DFT results

Crystal; Symmetry; Theory; Result
Li2BaMg2Ge2; R-3m, rhombohedral; DFT-PBEsol; "unit cell volume (hexagonal axes, Z = 3) 467.7 Å³; volume per atom 22.27 Å³"
AuSi4As2; C2/m, monoclinic; PET-OMat-S (machine-learned potential); volume of the unit cell (Z = 2) 275.2 Å³
P2Se3; C2/m; r2SCAN+D4; unit cell volume (20 atoms) 457.9 Å³
Zr5Ti9S28; C2/m, monoclinic; r2SCAN+rVV10; "cell volume V 1736 Å³; number of atoms in the cell 84; volume per atom 20.67 Å³"
Tc2RuSi2; I4mm, tetragonal; DFT-r2SCAN; volume of the unit cell (10 atoms) 128.9 Å³
Mg2Hg4Se5S; Cm, monoclinic; PET-OMAD-S (machine-learned potential); "unit cell volume (24 atoms) 652.5 Å³; volume per atom 27.19 Å³"
AgLi; I41/amd, tetragonal; MACE-MPA-0 (machine-learned potential); "unit cell volume (Z = 4) 134.1 Å³; volume per atom 16.76 Å³"
ordered BaAl1.5Ga0.5O4; P1, triclinic; DFT-PBEsol; unit-cell volume (14 atoms) 208.9 Å³
In8Se5S3; Cm, monoclinic; PBE+D3(BJ); "volume of the conventional unit cell 899.7 Å³; number of formula units Z 2"
Sc2NiAu3; P4mm; DFT-r2SCAN; "cell volume V (Z = 1) 103.6 Å³; volume per atom 17.26 Å³"
Ti2NbRe; Fm-3m, cubic; DFT-r2SCAN; volume of the conventional unit cell (Z = 4) 257.4 Å³
ordered Cd0.25Zn0.75O; P-4m2, tetragonal; DFT-r2SCAN; "unit cell volume 102.3 Å³; number of atoms in the cell 8"
ZnCdHg3STe4; Cm; r2SCAN+D3(BJ)-ATM; "cell volume V 629.3 Å³; number of atoms in the cell 20"
Sn4C3O; R-3m; DFT-r2SCAN; "volume of the conventional unit cell (hexagonal axes, Z = 3) 337.6 Å³; volume per atom 14.07 Å³"
LiNi2Si; Fm-3m, cubic; DFT (LDA); "conventional cell volume 158.9 Å³; number of atoms in the cell 16"
NdBi2O4Cl; P4/mmm, tetragonal; DFT-r2SCAN; "cell volume (Z = 1) 140.0 Å³; volume per atom 17.50 Å³"
Li4BO2I3; P1, triclinic; DFT-PBE; unit cell volume (20 atoms) 534.2 Å³
YNiO2; C2/m; r2SCAN+U; "unit cell volume 123.0 Å³; number of formula units Z 2; volume per atom 15.38 Å³"
PbSn5Se6; C2/m, monoclinic; DFT-PBEsol; volume of the unit cell (24 atoms) 639.1 Å³
ThIr3; Pm-3m; DFT-r2SCAN; conventional cell volume (4 atoms) 70.56 Å³
CaAu4Pt2; I4/mmm; PET-OMAD-S (machine-learned potential); volume of the unit cell (Z = 2) 253.1 Å³
Th3P4-type Nd3Te4; -; revTPSS; unit cell volume (28 atoms) 847.0 Å³
TaTiN2; Cm, monoclinic; DFT-r2SCAN; "volume of the conventional unit cell 201.0 Å³; number of atoms in the cell 16"
WMoO6; P4/mmm, tetragonal; DFT-PBE; "volume of the conventional unit cell 112.0 Å³; number of formula units Z 1"
ScPt2Pb; Fm-3m, cubic; SevenNet-l3i5 (machine-learned potential); "volume of the unit cell 307.2 Å³; number of formula units Z 4"
FrK2Sb; Fm-3m, cubic; r2SCAN+rVV10; "cell volume V (16 atoms) 642.1 Å³; volume per atom 40.13 Å³"
LiAc3Cr2O9; C2, monoclinic; r2SCAN+U; "unit cell volume 360.9 Å³; number of formula units Z 2; volume per atom 12.03 Å³"
LaIn2SnTe4; P2/m, monoclinic; r2SCAN+rVV10; unit cell volume (8 atoms) 266.5 Å³
calcium silicon nitride (CaSiN2); P4/nmm, tetragonal; DFT-r2SCAN; unit-cell volume (8 atoms) 92.10 Å³
KBiSn2O6; C2/m, monoclinic; r2SCAN+D3(BJ); "unit cell volume 356.6 Å³; number of formula units Z 2"
copper aluminium diselenide (CuAlSe2); P3m1, trigonal; r2SCAN+SOC; "cell volume (Z = 1) 87.54 Å³; volume per atom 21.88 Å³"
Na3TaSeTe3; R3m; DFT-PBEsol; "conventional cell volume (hexagonal axes) 709.9 Å³; number of formula units Z 3"